compound  symmetry  theory  remark  result
VWCr14  #65  DFT (r2SCAN)  -  unit-cell volume (32 atoms) 419.5 Å³
1T-PtSe2  P-3m1  PBE+D3(BJ)  -  unit cell volume 59.35 Å³; number of formula units Z 1
Nb2VC2  #166  DFT (r2SCAN)  -  conventional cell volume (hexagonal axes, Z = 3) 180.3 Å³
SnSb2Te4  #166  rev-vdW-DF2  -  unit cell volume (hexagonal axes, 21 atoms) 685.6 Å³; volume per atom 32.65 Å³
MgRuPtAl  #216  DFT (r2SCAN)  -  unit cell volume (16 atoms) 225.7 Å³
C18H14I2N2O2  #2  r2SCAN+rVV10  -  volume of the conventional unit cell 854.2 Å³; number of formula units Z 2; volume per atom 11.24 Å³
NbW2  #139  DFT (PBE)  -  unit cell volume 100.2 Å³; number of atoms in the cell 6
Li3PO2S2  #4  r2SCAN+rVV10  -  unit cell volume 225.3 Å³; number of formula units Z 2; volume per atom 14.08 Å³
HfCo2Ni  #123  DFT (r2SCAN)  -  unit-cell volume 51.12 Å³; number of atoms in the cell 4
PbFCl-type LaSeF  P4/nmm  DFT (PBEsol)  -  unit cell volume (Z = 2) 119.4 Å³
Hf3ZrTaS6Se4  #8  rev-vdW-DF2  -  volume of the unit cell (30 atoms) 678.1 Å³
IrNiGeSi  #6  MACE-MPA-0 (machine-learned potential)  -  unit cell volume (Z = 2) 112.1 Å³; volume per atom 14.02 Å³
NdCuS2  #14  r2SCAN+rVV10  -  unit cell volume (Z = 4) 314.2 Å³
RaYMn2O5  #17  DFT (r2SCAN)  -  conventional cell volume (Z = 2) 247.0 Å³
NbGaPd2  #22  r2SCAN+SOC  -  cell volume 246.9 Å³; number of atoms in the cell 16
Ru2TiSb  #139  DFT (r2SCAN)  -  unit cell volume 122.9 Å³; number of formula units Z 2
ZnS  #205  DFT (r2SCAN)  -  conventional cell volume 290.2 Å³; number of formula units Z 8
ScNb3O6  #193  DFT (r2SCAN)  -  cell volume V 237.4 Å³; number of atoms in the cell 20
SnZnHgTe3  #44  DFT (PBEsol)  -  cell volume V (12 atoms) 420.7 Å³
MgBe3S2Te2  R3m  DFT (r2SCAN)  -  volume of the unit cell (hexagonal axes, 24 atoms) 496.2 Å³
KVF4  #62  r2SCAN+U  -  unit-cell volume 721.4 Å³; number of formula units Z 8
Nb2S5  C2/m  MACE-MPA-0 (machine-learned potential)  doubtful: it relaxed to a cell whose proportions differ from the given one's by over 8%  cell volume V (Z = 2) 426.4 Å³
ordered Cd0.5Zn0.5Au  #123  hybrid DFT (HSE06)  -  volume of the unit cell (4 atoms) 70.20 Å³; volume per atom 17.55 Å³
IrSi3BP4  #1  DFT (PBE)  -  conventional cell volume (Z = 1) 142.4 Å³; volume per atom 15.82 Å³